With r2SCAN, we obtain for In2Ca5 (space group Ibam) a n(In 5s) per atom summed over filled states of 1.6, an occupied In 5s band center relative to the Fermi level of -5.13 eV, a n(In 5p) per atom summed over filled states of 4.0 and an occupied In 5p band center relative to the Fermi level of -0.98 eV.
Calculations on patronite vanadium tetrasulphide (space group C2/c) with r2SCAN+rVV10 yield a formation energy from the elements of -0.66 eV per atom.
With r2SCAN, we obtain for BaLaPd2 (space group P4/mmm) a formation energy from the elements of -0.70 eV per atom.
With r2SCAN, we obtain for Cu3AsSe2S2 (space group Pmn21) a volumetric mass density of 5.15 g/cc, an energy above the convex hull of competing phases of 22 meV atom⁻¹ and a cohesive energy (E_coh) of 3.43 eV per atom.
With r2SCAN, we obtain for Mn2Cu3Sr4O4S4 (space group Ibam) an absolute value of the nuclear quadrupole coupling constant of manganese of 69.3 MHz, a maximum manganese nuclear quadrupole resonance (NQR) frequency of 20.7 MHz, a principal EFG component Vzz at the S site of -4.94 ×10²¹ V/m², a sulfur electric field gradient (EFG) asymmetry parameter of 0.37, an absolute value of the nuclear quadrupole coupling constant of sulfur of 8.29 MHz and a maximum sulfur nuclear quadrupole resonance (NQR) frequency of 4.24 MHz.
With r2SCAN with HSE06 band edges, we obtain for V_Cu in CuLa3SiS7 (space group P63) (remark: further charges may be stable) a (−1/0) acceptor level above the valence band of 0.42 eV and a (−1/0) acceptor level below the conduction band of 2.25 eV.
With PBEsol, we obtain for the (11-20) face of NiAs-type niobium(II) sulfide (film 6.5 angstroms in thickness) a density of states within about 0.2 eV of the Fermi energy of 0.770 states/eV per atom.
With LDA, we obtain for MoVP2 (space group P-3m1) (remark: doubtful: it includes the strain energy of another functional's geometry) a total energy with respect to the P63/mmc-ordered phase of 37.63 meV atom⁻¹.
With r2SCAN, we obtain for Zn9Ag2Zr (space group R-3m) a shortest Zn–Zn distance of 2.49 Å, a shortest Ag–Zn distance of 2.87 Å and a shortest Zr–Zn distance of 2.94 Å.
With PBEsol, we obtain for Al3In3P4As2 (space group P3m1) (ε_biax = +3% in the (0001) plane, all other strains zero) a CBM effective mass of 0.07 m_e.
With r2SCAN+rVV10, we obtain for a random substitutional alloy of CdSn(As0.25P0.75)2 (space group I-42d) a V/N of 25.9 A^3/atom.
With r2SCAN, we obtain for MAX-phase Hf2GeC an unscreened intraband plasma energy of 5.06 eV, a smallest eigenvalue of the unscreened plasma frequency tensor of 4.39 eV, a lowest volume plasmon energy Ep of 20.04 eV, an absorptance averaged over the solar spectrum in the opaque limit of 45 %, a T_lum (film thickness 10 nm) of 23 % and a width of the hyperbolic region of 0.00 eV.
With vdW-DF3-opt1, we obtain for GaPd2Y (space group P63/mmc) (at 9 GPa) a calculated energy band gap of 0.00 eV.
Calculations on C13H17BCl2N2 (space group Cc) with r2SCAN+rVV10 yield a principal EFG component Vzz at the B site of -2.08 ×10²¹ V/m², a boron electric field gradient (EFG) asymmetry parameter of 0.58, an absolute value of the nuclear quadrupole coupling constant of boron of 2.04 MHz and a maximum boron nuclear quadrupole resonance (NQR) frequency of 1.08 MHz.
Calculations on MnAu2(CN)8·8H2O (space group P-1) with r2SCAN+rVV10 yield a CBM effective mass of 3.00 m_e.
Calculations on TaClF8 (space group Pcca) with r2SCAN+rVV10 yield a cohesive energy per atom with spin-orbit coupling (SOC) of 4.02 eV per atom.